Calculated properties

Formula; Space group; Theory; Incompressibility [GPa]
SnAl₂C; R3̄m; MACE-MPA-0 (machine-learned potential); 82
HoPdGa; Pnma; r2SCAN; 107
Ti₅NbFe₆; Immm; SevenNet-l3i5 (machine-learned potential); 189
Tl₃MnO₄; P6₃; r2SCAN; 11